Calculations on a neutral La vacancy in CaLaAgSi3 (Fmmm) (24-atom cell, from the pure elements) with HSE06 (remark: doubtful: it includes the strain energy of another functional's geometry) yield a defect formation energy of 3.97 eV.